Simulation summary

MnBe₆Al₂ (Imm2) by r²SCAN -> net magnetic moment 0.00 μB per formula unit
BaHgAsH (P3m1) by HSE06 -> net magnetic moment 0.00 μB per formula unit
K₂AlH₅ (P4/mmm) by r²SCAN -> net magnetic moment 0.00 μB per formula unit
Ru₄Pt₂Ga₇ (I4/mmm) by r²SCAN -> net magnetic moment 0.00 μB per formula unit
Rh₃GaBi₂ (P-62m) by r²SCAN -> net magnetic moment 0.00 μB per formula unit
Ra₂NiCoS₄ (P4mm) by r²SCAN -> net magnetic moment 0.00 μB per formula unit
Ti₃Fe₃SiAs₂ (P-62m) by PBE -> net magnetic moment 0.00 μB per formula unit
Li2PdSi (R-3m) by r²SCAN -> net magnetic moment 0.00 μB per formula unit
ErNiCu (Imma) by r²SCAN (remark: 4f moments left out) -> net magnetic moment 0.00 μB per formula unit
LiNb₂Se₄ (P-3m1) by r²SCAN+rVV10 -> net magnetic moment 0.00 μB per formula unit
Zn₄BeO₅ (Pna2₁) by r²SCAN -> net magnetic moment 0.00 μB per formula unit
InMoN2 (P-3m1) by r²SCAN -> net magnetic moment 0.00 μB per formula unit
Hf₃SnO₈ (P2) by r²SCAN -> net magnetic moment 0.00 μB per formula unit
NiBe₂ (I4/mmm) by PBEsol -> net magnetic moment 0.00 μB per formula unit
BiMnO₃ (R3c) by r²SCAN -> net magnetic moment 4.0 μB per formula unit
W₆Fe₂Co₄B (Fd-3m) by PBE -> net magnetic moment 0.00 μB per formula unit
Co2O(PO4) (C2/c) by r²SCAN+U -> net magnetic moment 0.00 μB per formula unit
LaY₄Co₄ (Immm) by PBEsol -> net magnetic moment 0.00 μB per formula unit
α-NF3 (Pnma) by r²SCAN+rVV10 -> net magnetic moment 0.00 μB per formula unit
SrSbS₂F (Pnma) by HSE06+D3 -> net magnetic moment 0.00 μB per formula unit
PtGa₄ (Im-3m) by r²SCAN -> net magnetic moment 0.00 μB per formula unit
SiCl₄ (Pbcn) by r²SCAN -> net magnetic moment 0.00 μB per formula unit
HgNiF4 (P21/c) by r²SCAN -> net magnetic moment 0.00 μB per formula unit
Rb₂PbF₄ (Pnma) by r²SCAN -> net magnetic moment 0.00 μB per formula unit
Na₂MnGe₃O₉ (P6₃/m) by PBE+U -> net magnetic moment 0.00 μB per formula unit
Co2Pd2Cu (I4mm) by mBEEF (remark: another spin order may be lower) -> net magnetic moment 4.08 μB per formula unit
Na₂Ba₃ (I4/mmm) by r²SCAN+rVV10 -> net magnetic moment 0.00 μB per formula unit
chalcopyrite-type BeSiP₂ by r²SCAN+rVV10 -> net magnetic moment 0.00 μB per formula unit
RuWO₄N (P4₂/ncm) by r²SCAN+rVV10 -> net magnetic moment 0.00 μB per formula unit
LiSrGaAs2 (Cmme) by r²SCAN -> net magnetic moment 0.00 μB per formula unit
CdZn₃Cr₄O₁₂ (Im-3) by PBE+U (remark: another spin order may be lower) -> net magnetic moment 8.0 μB per formula unit
chalcopyrite CuBS₂ by PBEsol -> net magnetic moment 0.00 μB per formula unit